Calculated properties

At the r2SCAN+rVV10 level, Tl₃CaPu₂Te₆ (space group #12) shows a volume of 34.9 Å³ per atom.
According to DFT (r2SCAN), CaIn4Ga2 (space group P4/nbm) has a volume of 24.6 Å³ per atom.
According to DFT (r2SCAN), PdCrO4 (space group Cmmm) has a volume of 10.0 Å³ per atom.
At the DFT (r2SCAN) level, LaAu₄Al₃ (space group #123) shows a volume of 20.0 Å³ per atom.
At the r2SCAN+rVV10 level, CoHf₂Se₆ (space group #12) shows a volume of 22.1 Å³ per atom.
According to DFT-PBEsol, NiRhAl₄ (space group #123) has a volume of 15.7 Å³ per atom.
According to DFT (r2SCAN), Ra₂ScReO₆ (space group #225) has a volume of 14.1 Å³ per atom.
According to DFT (r2SCAN), K₂Cu(SeO₄)₂ (space group #2) has a volume of 17.9 Å³ per atom.
According to LAK, TiMo3CN3 (space group Pm-3m) has a volume of 10.3 Å³ per atom.
According to r2SCAN+rVV10, Ag2OsCl6 (space group R-3) has a volume of 22.1 Å³ per atom.
According to PET-OMAD-S (machine-learned potential), Zr₂TiSiO₈ (space group #21) has a volume of 12.0 Å³ per atom.
According to hybrid DFT (HSE06), Mn2Ge (space group P63/mmc) (remark: doubtful) has a volume of 16.6 Å³ per atom.